DFT results

In4PtPd2Ba (R-3m, #166) by r2SCAN => ΔE_hull 80 meV/atom, cohesive energy (E_coh) 3.79 eV atom⁻¹, total density of states (TDOS) at E_F 0.35 per eV per atom, bare electronic specific heat coefficient γ 6.56 mJ/(mol K²), ρ 8.87 g/cm^3, DFT+SOC formation energy -0.591 eV atom⁻¹
La5YGe4 (R3) by PET-OMat, harmonic, on a structure that the potential relaxed and DFT didn't => upper edge divided by lower edge of the lowest-frequency gap in the phonon spectrum computed with a machine-learning force field (1 without a gap) 1, zero-point energy from a machine-learned potential 19.4 meV/atom, MLIP vibrational entropy S_vib at 298 K 442 J/(mol K)
amorphous Hf46Al29Ta25 oxide by r2SCAN+rVV10 (remark: a learned potential made the glass) => vibrational entropy at room temperature 2.23 k_B per atom, zero-point energy per atom 74.9 meV/atom
niobium dioxide (NbO2) (Pa-3, #205) by PBEsol+DMFT => electronic heat capacity coefficient 9.714 mJ/(mol K²)
NbRhPt4 (Cmmm) by r2SCAN => ΔE_hull 0.0 meV/atom, cohesive energy (E_coh) 6.30 eV atom⁻¹, total density of states (TDOS) at E_F 0.84 per eV per atom, bare electronic specific heat coefficient γ 11.82 mJ/(mol K²), ρ 17.68 g/cm^3, DFT+SOC formation energy -0.518 eV atom⁻¹
PdCo2P (Cmcm, #63) by r2SCAN => ΔE_hull 104 meV/atom, cohesive energy (E_coh) 4.54 eV atom⁻¹, total density of states (TDOS) at E_F 0.46 per eV per atom, bare electronic specific heat coefficient γ 4.36 mJ/(mol K²), ρ 8.94 g/cm^3
V4ScLu3Ge4 (P4mm, #99), double counting: fixed, bands: r2scan, kelvin: 600 by r2SCAN+DMFT at 600 K with a fixed double counting => magnetic-ion contribution to the states at the poorer edge of the DMFT gap (0 if there is no gap or a wide band sets it) 0.00 %, electronic heat capacity coefficient by DMFT 50 mJ/(mol K²)
AlCuPt3 (Cmcm, #63) by r2SCAN => ΔE_hull 12 meV/atom, cohesive energy (E_coh) 5.53 eV atom⁻¹, total density of states (TDOS) at E_F 0.38 per eV per atom, bare electronic specific heat coefficient γ 4.50 mJ/(mol K²), ρ 15.96 g/cm^3, DFT+SOC formation energy -0.597 eV atom⁻¹
YbAg (Pnma) by r2SCAN => ΔE_hull 0.0 meV/atom, cohesive energy (E_coh) 2.79 eV atom⁻¹, total density of states (TDOS) at E_F 0.79 per eV per atom, bare electronic specific heat coefficient γ 3.74 mJ/(mol K²), ρ 9.26 g/cm^3, DFT+SOC formation energy -0.346 eV atom⁻¹; vs observed: density 8.75 g/cm³ (low-temperature form, FeB type, X-ray density, X-ray diffraction)
LaCoIrSi2 (I-4m2) by r2SCAN => ΔE_hull 3 meV/atom, cohesive energy (E_coh) 5.91 eV atom⁻¹, total density of states (TDOS) at E_F 0.35 per eV per atom, bare electronic specific heat coefficient γ 4.10 mJ/(mol K²), ρ 8.76 g/cm^3, DFT+SOC formation energy -0.882 eV atom⁻¹
RuSrBa2S6 (I4/m, #87) by PBEsol+DMFT => electronic heat capacity coefficient 3.60 mJ/(mol K²)
Ir2Ge5 (C2/c, #15) by r2SCAN, harmonic => ratio of upper to lower edge energy of the lowest-energy phonon gap with the r2SCAN meta-GGA (taken as 1 if gapless) 1.04, ZPVE (r²SCAN) 29.0 meV/atom, r²SCAN-calculated S_vib at 298 K 242.9 J/(mol K)
CoPtSi4 (P4/mmm) by r2SCAN => mean coefficient of linear thermal expansion at room temperature 8.243 10⁻⁶/K, Grüneisen parameter at room temperature 1.748, isobaric heat capacity at room temperature 130.62 J/(mol K), entropy at 298.15 K 135.42 J/(mol K)
PdFe4Hf (F-43m, #216), +2.25% shear strain between [110] and [001] by PBEsol+DMFT => electronic heat capacity coefficient 175.38 mJ/(mol K²)
RuNb3 (Pm-3n, #223) by PBEsol+DMFT => electronic heat capacity coefficient 8.504 mJ/(mol K²)
Mn2RhAu (Pmmm) by r2SCAN => ΔE_hull 0.0 meV/atom, cohesive energy (E_coh) 4.26 eV atom⁻¹, total density of states (TDOS) at E_F 0.13 per eV per atom, bare electronic specific heat coefficient γ 1.16 mJ/(mol K²), ρ 11.39 g/cm^3, DFT+SOC formation energy -0.447 eV atom⁻¹
Ga2IrCo (Fm-3m, #225) by r2SCAN => ΔE_hull 33 meV/atom, cohesive energy (E_coh) 4.73 eV atom⁻¹, total density of states (TDOS) at E_F 0.25 per eV per atom, bare electronic specific heat coefficient γ 2.36 mJ/(mol K²), ρ 12.44 g/cm^3, DFT+SOC formation energy -0.331 eV atom⁻¹
Ni2In3 with Ag on 2 of 8 Ni sites by r2SCAN => relative formation volume ΔV_f/V_elements -9.48 %, enthalpy of formation from the elements -0.160 eV/atom, energy above the convex hull of competing phases 0.023 eV/atom
Cu2RhTi (I4/mmm, #139) by r2SCAN => ΔE_hull 0.0 meV/atom, cohesive energy (E_coh) 4.89 eV atom⁻¹, total density of states (TDOS) at E_F 0.43 per eV per atom, bare electronic specific heat coefficient γ 4.04 mJ/(mol K²), ρ 8.89 g/cm^3
InTiSeS (R3m, #160) by PBEsol+DMFT => electronic heat capacity coefficient 7.124 mJ/(mol K²)
Ba3In7Ga4 (C2/m) by r2SCAN => ΔE_hull 77 meV/atom, cohesive energy (E_coh) 2.90 eV atom⁻¹, total density of states (TDOS) at E_F 0.39 per eV per atom, bare electronic specific heat coefficient γ 12.9 mJ/(mol K²), ρ 6.46 g/cm^3
Hf2AsTe2 (R-3m, #166) by r2SCAN+rVV10 => ΔE_hull 0.0 meV/atom, cohesive energy (E_coh) 5.35 eV atom⁻¹, total density of states (TDOS) at E_F 0.29 per eV per atom, bare electronic specific heat coefficient γ 3.35 mJ/(mol K²), ρ 8.85 g/cm^3, DFT+SOC formation energy -1.061 eV atom⁻¹
Zr3Ir2AuZn3 (P-62m) by r2SCAN => ΔE_hull 12 meV/atom, cohesive energy (E_coh) 5.06 eV atom⁻¹, total density of states (TDOS) at E_F 0.51 per eV per atom, bare electronic specific heat coefficient γ 10.89 mJ/(mol K²), ρ 11.22 g/cm^3, DFT+SOC formation energy -0.715 eV atom⁻¹
Zn2AuCu2 (C2/m, #12) by r2SCAN => ΔE_hull 8 meV/atom, cohesive energy (E_coh) 2.97 eV atom⁻¹, total density of states (TDOS) at E_F 0.23 per eV per atom, bare electronic specific heat coefficient γ 2.75 mJ/(mol K²), ρ 11.13 g/cm^3, DFT+SOC formation energy -0.147 eV atom⁻¹
AlWIr2 (P4/mmm, #123) by r2SCAN => ΔE_hull 5 meV/atom, cohesive energy (E_coh) 7.12 eV atom⁻¹, total density of states (TDOS) at E_F 0.21 per eV per atom, bare electronic specific heat coefficient γ 1.96 mJ/(mol K²), ρ 17.48 g/cm^3, DFT+SOC formation energy -0.641 eV atom⁻¹
AlInMgSe4 (I-4, #82) by r2SCAN+rVV10 => molar heat capacity at constant volume at 50 K 58.1 J/(mol K), molar heat capacity at constant volume at 100 K 105.7 J/(mol K), molar heat capacity at constant volume at 200 K 147.7 J/(mol K), molar heat capacity at constant volume at 298 K 161.0 J/(mol K), molar heat capacity at constant volume at 600 K 170.8 J/(mol K), molar heat capacity at constant volume at 1000 K 173.6 J/(mol K)
GaZnAu2Ca (I-4m2, #119) by r2SCAN => ΔE_hull 15 meV/atom, cohesive energy (E_coh) 3.21 eV atom⁻¹, total density of states (TDOS) at E_F 0.45 per eV per atom, bare electronic specific heat coefficient γ 5.30 mJ/(mol K²), ρ 9.36 g/cm^3, DFT+SOC formation energy -0.584 eV atom⁻¹
Co2Y13 (C2/m, #12), double counting: fixed, bands: r2scan, kelvin: 600 by r2SCAN+DMFT at 600 K with a fixed double counting => magnetic-ion contribution to the states at the poorer edge of the DMFT gap (0 if there is no gap or a wide band sets it) 0.00 %, electronic heat capacity coefficient by DMFT 53.1 mJ/(mol K²)
CdIrGd4 (F-43m, #216) by r2SCAN => ΔE_hull 0.0 meV/atom, cohesive energy (E_coh) 4.56 eV atom⁻¹, total density of states (TDOS) at E_F 0.52 per eV per atom, bare electronic specific heat coefficient γ 7.38 mJ/(mol K²), ρ 9.58 g/cm^3, DFT+SOC formation energy -0.503 eV atom⁻¹
TiSnSe2Te2 (P2/m) by PBEsol+DMFT => electronic heat capacity coefficient 6.936 mJ/(mol K²)
HfNb2O7 (C2/c) by PET-MAD, harmonic, at constant volume, on a structure that the potential relaxed and DFT didn't => harmonic heat capacity at 298 K by a learned potential 191 J/(mol K)
Al12Rh4Sr3 (P6_3/mmc, #194) by r2SCAN => ΔE_hull 0.0 meV/atom, cohesive energy (E_coh) 4.39 eV atom⁻¹, total density of states (TDOS) at E_F 0.27 per eV per atom, bare electronic specific heat coefficient γ 12.2 mJ/(mol K²), ρ 4.95 g/cm^3